First-principles data

formula & space group & case & theory & remark & result \\
\hline
YInF$_{6}$ & Fm$\bar{3}$m, cubic & hole self-trapping & r2SCAN meta-GGA & - & trapping energy E$_{trap}$ 1.83 eV; energy level above the valence band maximum 4.36 eV; distortion energy E$_{dist}$ 2.53 eV; hopping barrier 0.26 eV \\
BaCu6Ge2S8 & Pbcm & self-trapped hole & r2SCAN meta-GGA & no self-trapped carrier was found & trapping energy E$_{trap}$ 0.00 eV \\
Mg4ZrN4 & P-1 & self-trapped hole & r2SCAN meta-GGA & - & trapping energy E$_{trap}$ 0.36 eV; energy level above the valence band maximum 0.98 eV; distortion energy E$_{dist}$ 0.62 eV \\
YBiO4 & P2/c & self-trapped electron & r2SCAN meta-GGA & no self-trapped carrier was found & trapping energy E$_{trap}$ 0.00 eV \\
rock-salt MgO & - & electron self-trapping & r2SCAN meta-GGA & no self-trapped carrier was found & trapping energy E$_{trap}$ 0.00 eV \\
ordered Mg$_{0.5}$Cd$_{0.5}$Te & I$\bar{4}$2d, tetragonal & electron self-trapping & r2SCAN+rVV10 & no self-trapped carrier was found & trapping energy E$_{trap}$ 0.00 eV \\
Sm2Ti2O5S2 & I4/mmm & self-trapped hole & r2SCAN meta-GGA & no self-trapped carrier was found & trapping energy E$_{trap}$ 0.00 eV \\
Sr$_{3}$Ga$_{2}$O$_{6}$ & I4/mmm, tetragonal & electron self-trapping & r2SCAN meta-GGA & no self-trapped carrier was found & trapping energy E$_{trap}$ 0.00 eV \\
orthorhombic CaZrO$_{3}$ & - & hole self-trapping & r2SCAN meta-GGA & - & trapping energy E$_{trap}$ 0.69 eV; energy level above the valence band maximum 1.87 eV; distortion energy E$_{dist}$ 1.18 eV; hopping barrier 0.26 eV \\
AgCuInGaTe$_{4}$ & I$\bar{4}$, tetragonal & electron self-trapping & r2SCAN+rVV10 & no self-trapped carrier was found & trapping energy E$_{trap}$ 0.00 eV \\
ZrMo$_{2}$O$_{8}$ & C2/m, monoclinic & hole self-trapping & r2SCAN+rVV10 & - & trapping energy E$_{trap}$ 0.69 eV; energy level above the valence band maximum 2.04 eV; distortion energy E$_{dist}$ 1.35 eV \\
CsSm(CO$_{3}$)$_{2}$ & C2/c, monoclinic & electron self-trapping & r2SCAN meta-GGA & - & trapping energy E$_{trap}$ 0.79 eV; depth of the level below the bottom of the conduction band 3.19 eV; distortion energy E$_{dist}$ 2.40 eV \\
LiBeN & P21/c & self-trapped hole & r2SCAN meta-GGA & - & trapping energy E$_{trap}$ 0.07 eV; energy level above the valence band maximum 0.99 eV; distortion energy E$_{dist}$ 0.92 eV \\
Cu2ZnSiTe3S & Cm & self-trapped hole & r2SCAN meta-GGA & no self-trapped carrier was found & trapping energy E$_{trap}$ 0.00 eV \\
ullmannite-type BiIrS & - & hole self-trapping & r2SCAN meta-GGA & no self-trapped carrier was found & trapping energy E$_{trap}$ 0.00 eV \\
tetragonal barium tetrafluorostannate & - & hole self-trapping & r2SCAN+rVV10 & - & trapping energy E$_{trap}$ 1.21 eV; energy level above the valence band maximum 2.74 eV; distortion energy E$_{dist}$ 1.53 eV; hopping barrier 0.19 eV \\